Simulation summary

chalcopyrite AgInSe2 [I-42d], Yb substitutional on Ag, growth conditions giving the lowest defect formation energy | r²SCAN+rVV10 with HSE06 band edges (remark: further charges may be stable) | defect formation energy with EF halfway between the VBM and CBM: 0.78 eV
BiIn2Mg4 [I-42d] | r²SCAN | Bi 6p PDOS per atom integrated over occupied states: 4.4 | occupied Bi 6p band center relative to the Fermi level: -2.84 eV
PdAu14Sb [Amm2] | r²SCAN | shortest Au–Au distance: 2.84 Å | dNN(Pd–Sb): 2.87 Å
amorphous Hf59Al30Ti11 oxide | r²SCAN+rVV10 (remark: a learned potential made the glass; this method failed its lab check; its conductivities tend to be low) | κAF at 100 K: 0.368 W/m-K | κAF at 150 K: 0.533 W/m-K | κAF at 200 K: 0.666 W/m-K | κAF at 250 K: 0.766 W/m-K | κAF at 400 K: 0.935 W/m-K | κAF at 500 K: 0.990 W/m-K
ScNb3C4 [Cmmm] | r²SCAN | spectral position of the reflectivity minimum: 660 nm | reflectance at the dip: 33 %
As4Ba4Hf [P-43n] | r²SCAN | ΔEf: -1.38 eV per atom
O3SrTc, (110)-oriented film, ~10 Å thick, indexed on the ordered crystal's axes, outermost O replaced by Se | WC (remark: doubtful: the gap is so narrow that the bands may be crossed or inverted) | calculated direct gap Eg,dir: 0.453 eV
chalcopyrite CdSb2Sn, 600 K | r²SCAN+rVV10 | frequency at 50% cumulative lattice thermal conductivity: 23 1/cm | frequency at 90% cumulative lattice thermal conductivity: 71 1/cm
AlCu2GaS2Se2 [C2] | r²SCAN | highest linear electro-optical (Pockels) coefficient: 1.97 pm/V | maximum n³r: 39.0 pm/V | largest electro-optic n³r normalised to the permittivity along the field: 4.10 pm/V
Ruddlesden–Popper Li2Nb2O7Sr [I4/mmm], biaxially strained by +1% in the (001) plane, cell otherwise fixed | GW (G0W0@PBE) | calculated direct gap Eg,dir: 3.443 eV
C2H3KN4O4 [P21/c] | r²SCAN+rVV10 | hole effective mass along b: 3.5 m_0 | mh at 2° to [001]: 7.4 m_0 | hole effective mass at 2 degrees from the direction perpendicular to the bc plane: 29 m_0
CaGe4O9 [C2] | r²SCAN | vibrational free energy at 50 K: 77 meV per atom | vibrational free energy at 100 K: 76 meV per atom | vibrational free energy at 200 K: 68 meV per atom | vibrational free energy at 298 K: 53 meV per atom | vibrational free energy at 600 K: -26 meV per atom | vibrational free energy at 1000 K: -185 meV per atom
amorphous W50B40Ti10 | r²SCAN (remark: a learned potential made the glass) | ρ: 13.79 g cm⁻³ | energy of formation from the elements: -0.0709 eV per atom
Sr3InBi3 [Pnma] | r²SCAN+rVV10 | Sr 4d partial density of states at the Fermi level per eV per Sr atom: 0.003 | In 5s partial density of states at the Fermi level per eV per In atom: 0.009 | In 5p partial density of states at the Fermi level per eV per In atom: 0.002 | Bi 6s partial density of states at the Fermi level per eV per Bi atom: 0.001 | Bi 6p partial density of states at the Fermi level per eV per Bi atom: 0.017
O6Sr3Te [P21/c], 300 K | r²SCAN | Λ_median of heat-carrying phonons: 20 nm | median speed of heat-carrying phonons: 2.9 km/s | median τph (heat carriers): 5.9 ps
orthorhombic Ba2In2O5 | r²SCAN | mass density: 6.33 g cm⁻³ | energy above the convex hull of competing phases: 1 meV per atom | cohesive energy (E_coh): 4.88 eV per atom
C12H9Cl4NO2 [P-1] | r²SCAN+rVV10 | distance to the convex hull: 252 meV per atom | cohesive energy (E_coh): 4.85 eV per atom | mass density: 1.78 g cm⁻³
Ag3Ba2Bi4Ca [P-4m2] | r²SCAN+rVV10 | C_abs/V of a small sphere in water (400–700 nm): 13 μm²/μm³ | C_abs/V of a small sphere in water (700–1350 nm): 9.4 μm²/μm³
Br5NiTl2 [I4mm] | r²SCAN+U+rVV10 | density of states effective mass for electrons: 1.7 m_0 | Nc at room temperature: 5.5e+19 cm⁻³ | separation between the lowest conduction band and the next one of the same spin: 2.91 eV | energy separation to the opposite-spin conduction band minimum: 1.47 eV | hole eff. mass: 0.43 m_0 | hole DOS effective mass: 1.5 m_0
ordered MoSe1.5S0.5 [P3m1], F substitutional on Se, Wyckoff site 1a, x = 0, y = 0, z = 0.62 | r²SCAN+rVV10 with HSE06 band edges | zero-phonon line energy E_ZPL for capture of a hole by the defect with charge 0: 0.76 eV | E_rel (h⁺ capture at q = 0): 0.35 eV | average phonon energy for hole capture in charge state 0: 22 meV | lower bound on the HR factor for hole capture at charge 0: 16.0 | classical barrier for nonradiative hole capture in charge state 0: 0.12 eV | PL band maximum ħω_max for radiative capture of a VBM hole in charge state 0: 0.41 eV
(102)-oriented GeInS5Ta surface [P-1], outermost layer GeS2, subsurface S, from the bulk band edges | HSE06 | CBM depth below vacuum: 5.48 eV
C15 Co2Ta | LDA | net spin moment: 0.11 μ_B/atom
PdRh2Y5 [Fmmm], neutral Pd-on-Rh antisite defect, 32-atom cell, chemical potentials of the pure elements | r²SCAN | E_f: 0.11 eV
BaCaF7Ga [P2/c] | r²SCAN | u_rms(Ba) along a at 298 K: 0.102 Å | √⟨u_b²⟩ of Ba at 298 K: 0.105 Å | square root of the c-axis mean-square displacement (MSD) of Ba at 298 K: 0.090 Å | u_rms(Ca) along a at 298 K: 0.086 Å | √⟨u_b²⟩ of Ca at 298 K: 0.087 Å | square root of the c-axis mean-square displacement (MSD) of Ca at 298 K: 0.089 Å
AlNbRhRu [P4mm] | HSE06 | calculated bandgap: 0.00 eV
scheelite-type F4SrZn, Sr vacancy, growth conditions giving the lowest defect formation energy | r²SCAN with HSE06 band edges | energy of formation for net charge +2 with the electron chemical potential at the VBM: 4.75 eV | energy of formation for net charge 0 with the electron chemical potential at the VBM: 4.28 eV | energy of formation for net charge -1 with the electron chemical potential at the VBM: 5.41 eV | energy of formation for net charge -2 with the electron chemical potential at the VBM: 6.71 eV
C3Cr2Mn3Ti3 [P4/mmm] | PBEsol | ΔEf: -0.43 eV per atom
MoCu5 [Cmmm] | PBEsol | lowest zone-center optical phonon frequency (negative if imaginary): -50.05 1/cm
Nb4FeNi [P4/mcc] | r²SCAN | Nb 4d PDOS per atom integrated over occupied states: 4.3 | occupied Nb 4d band center relative to the Fermi level: -2.11 eV | Fe 3d PDOS per atom integrated over occupied states: 6.7 | occupied Fe 3d band center relative to the Fermi level: -2.51 eV | Ni 3d PDOS per atom integrated over occupied states: 8.7 | occupied Ni 3d band center relative to the Fermi level: -2.75 eV
amorphous Si62B38 oxynitride with 30% N | r²SCAN+rVV10 (remark: a learned potential made the glass) | ρ: 2.310 g cm⁻³ | Young's modulus: 90.853 GPa | mean cation coordination number: 3.586 | mean bond length ⟨d⟩: 1.583 Å | energy of formation from the elements: -2.188 eV per atom
GeNb2O6 [R3m] | r²SCAN | specific heat cv at 298 K: 0.492 J/(g K)
Cs4Fe2O5 [C2/c] | r²SCAN+U | mean Bader charge on cesium atoms: 0.82 e | mean Bader charge on iron atoms: 1.69 e | mean Bader charge on oxygen atoms: -1.33 e